According to r²SCAN, Li4RhHfO6 (space group No. 5) has an E_coh (SOC) of 5.15 eV atom⁻¹.

At the r2SCAN+rVV10 level, Ir(SH)S (space group No. 160) shows an E_coh (SOC) of 4.17 eV atom⁻¹.

At the r²SCAN level, RbTaV2O8 (space group Pnma) shows an E_coh (SOC) of 6.08 eV atom⁻¹.

According to r²SCAN, NiPt2B (space group No. 62) has an E_coh (SOC) of 5.46 eV atom⁻¹.

According to r²SCAN, Rh2IrPt9 (space group No. 123) has an E_coh (SOC) of 5.25 eV atom⁻¹.

At the r²SCAN level, LaTiOsO6 (space group No. 149) shows an E_coh (SOC) of 6.35 eV atom⁻¹.

At the r²SCAN level, CuCoPtS4 (space group Imma) shows an E_coh (SOC) of 4.14 eV atom⁻¹.

According to r²SCAN, V2CoPt9 (space group No. 123) has an E_coh (SOC) of 5.40 eV atom⁻¹.

At the r²SCAN level, CuZn2WO6 (space group No. 14) shows an E_coh (SOC) of 4.81 eV atom⁻¹.

At the r²SCAN level, Na5TaO5 (space group C2/c) shows an E_coh (SOC) of 4.67 eV atom⁻¹.

According to r2SCAN+rVV10, Zr6OsCl15 (space group No. 229) has an E_coh (SOC) of 4.85 eV atom⁻¹.

At the r²SCAN level, Sc3TaO7 (space group No. 20) shows an E_coh (SOC) of 7.14 eV atom⁻¹.